Computed values

| Formula | Symmetry | Theory | Result |
|---|---|---|---|
| orthorhombic intermetallic Ca2LaPt3 | Cmmm | r2SCAN | stiffness matrix element C11 120 GPa; stiffness matrix element C12 64.4 GPa; stiffness matrix element C13 56.4 GPa; stiffness matrix element C22 121 GPa; stiffness matrix element C23 57.9 GPa; stiffness matrix element C33 120 GPa |
| tetragonal Ag2AlBS4 | I-4 | r2SCAN | stiffness matrix element C11 113 GPa; stiffness matrix element C12 69.1 GPa; stiffness matrix element C13 71.0 GPa; stiffness matrix element C33 98.3 GPa; stiffness matrix element C44 22.6 GPa; stiffness matrix element C66 37.5 GPa |